Calculations on B4 magnesium sulfide with r2SCAN yield a shear modulus of 21 GPa and a Young's modulus of 56 GPa.